compound, space group, theory, stiffness matrix element C44 [GPa], stiffness matrix element C55 [GPa], stiffness matrix element C66 [GPa]
orthorhombic AuLaSrSe3, Cmcm, r2SCAN+rVV10, 1.4, 25.7, 32.6